Computed values

r²SCAN+rVV10 gives Sr4As2O(101) (I4/mmm) with a LaTe(100) (Fm-3m) overlayer (remark: this method failed a lab check: work of separation) a work of separation of 0.77 J/m².
r²SCAN+rVV10 gives PbZrO3(001) (Pbam) with a PbF4(001) (I4/mmm) overlayer a work of separation of 1.19 J/m² and a shortest distance across of 2.08 Å.
r²SCAN+rVV10 gives Cu2CdGeTe4(001) (I-42m) with a LaAsTe(101) (Pnma) overlayer a work of separation of 0.45 J/m², a shortest distance across of 2.56 Å and an interface dipole of -0.53 eV.
r²SCAN+rVV10 gives Cu(111) (Fm-3m) with a ZrB12(111) (Fm-3m) overlayer a work of separation of 3.96 J/m², a shortest distance across of 2.09 Å and a contact potential of 1.29 eV.
r²SCAN+rVV10 gives FePt(001) (P4/mmm) with a Nd(0001) (P63/mmc) overlayer a work of separation of 3.92 J/m², a shortest distance across of 2.72 Å and a contact potential of -1.86 eV.
r²SCAN+rVV10 gives Fm-3m Mg2Sn(111) on Fd-3m Ge(111) a work of separation of 1.21 J/m², a shortest distance across of 2.64 Å and an interface dipole of -1.89 eV.
r²SCAN+rVV10 gives Fd-3m YPt2(110) on Fd-3m Gd2Sn2O7(110) (remark: this method failed a lab check: work of separation) a work of separation of 2.54 J/m².
r²SCAN+rVV10 gives TiW(100) (Fd-3m) [bcc (100)] with a PtCoO2(11-20) (R-3m) overlayer a work of separation of 4.15 J/m², a shortest distance across of 1.98 Å and a contact potential of 1.10 eV.